First-principles data

At the r²SCAN+rVV10 level, BaPdAuBi2 (#11) shows a cell volume V (Z = 2) of 273.2 Å³ and a volume per atom of 27.32 Å³. At the DFT (r2SCAN) level, CsRbKCdF5 (Imm2) shows a cell volume V of 364.7 Å³, a number of atoms in the cell of 18 and a volume per atom of 20.26 Å³. According to SevenNet-0 (machine-learned potential), Cs5KBi2 (#187) has a cell volume V of 446.2 Å³ and a number of formula units Z of 1. At the hybrid DFT (HSE06) level, Sr2YAgSe4 (#10) shows a cell volume V (Z = 1) of 218.4 Å³. According to r²SCAN+rVV10, RuNiGe2 (#4) has a cell volume V (Z = 2) of 106.2 Å³. At the optB86b-vdW level, Ba2YInSe5 (Cmc21) shows a cell volume V (Z = 4) of 1063 Å³. At the r²SCAN+rVV10 level, SrCaZn2Bi4 (#107) shows a cell volume V of 451.2 Å³ and a number of formula units Z of 2. According to DFT (r2SCAN), Be6NiZn (#166) has a cell volume V (hexagonal axes) of 212.8 Å³ and a number of formula units Z of 3. At the r²SCAN+U level, K2WF6 (#136) shows a cell volume V of 340.0 Å³ and a number of formula units Z of 2. At the DFT (r2SCAN) level, NdCoSi3 (#107) shows a cell volume V (10 atoms) of 162.3 Å³. According to DFT-PBEsol, Ir12SnGe3 (#111) has a cell volume V of 231.4 Å³ and a number of formula units Z of 1. According to DFT (r2SCAN), InAlSb2 (#156) has a cell volume V of 129.0 Å³ and a number of formula units Z of 1. According to DFT (r2SCAN), OsNbO4 (#113) has a cell volume V (12 atoms) of 134.4 Å³. At the DFT-PBEsol level, antifluorite Li2S (Fm-3m) shows a cell volume V (Z = 4) of 180.8 Å³. At the r²SCAN+U level, La3Mn2As2F7 (#12) shows a cell volume V (Z = 2) of 575.7 Å³ and a volume per atom of 20.56 Å³. According to DFT (r2SCAN), Sc17Ti4Ta4C21 (#2) has a cell volume V of 609.0 Å³ and a number of formula units Z of 1. According to PET-OMAD-S (machine-learned potential), CsCl-type CsBr has a cell volume V (Z = 1) of 76.12 Å³. At the DFT (r2SCAN) level, Ga4C3 (#166) shows a cell volume V (hexagonal axes) of 258.9 Å³ and a number of atoms in the cell of 21. At the DFT-PBE level, Ca3Au4 (#71) shows a cell volume V of 351.0 Å³ and a number of formula units Z of 2. At the hybrid DFT (HSE06) level, NaCl-type ZrS shows a cell volume V (Z = 4) of 139.9 Å³. According to r²SCAN+rVV10, ordered Mg0.25Hg0.5Cd0.25Se (#121) has a cell volume V of 448.8 Å³ and a number of atoms in the cell of 16. At the PET-OMAD-S (machine-learned potential) level, ordered Ta0.5Nb0.5As0.5P0.5 (#25) shows a cell volume V of 130.6 Å³ and a number of atoms in the cell of 8. At the rev-vdW-DF2 level, cyclodecasulfur (S) (#15) shows a cell volume V of 999.2 Å³ and a number of atoms in the cell of 40. At the DFT-PBEsol level, ordered Ga0.4Al0.6P0.6Sb0.4 (#44) shows a cell volume V (20 atoms) of 468.2 Å³.